{"compound": "CoScTe", "space_group": "F-43m", "method": "r²SCAN", "cell volume (12 atoms) [Å³]": 218.0}
{"compound": "Ca5MgSn3", "space_group": "Imm2", "method": "r²SCAN", "volume of the unit cell [Å³]": 613.3, "number of atoms in the cell": 18}
{"compound": "Co3ISn2N", "space_group": "R3m", "method": "PBEsol", "cell volume V (hexagonal axes) [Å³]": 325.6, "number of atoms in the cell": 21}
{"compound": "double perovskite Ca2AlTaO6", "method": "PBEsol", "unit cell volume (20 atoms) [Å³]": 220.0, "volume per atom [Å³]": 11.00}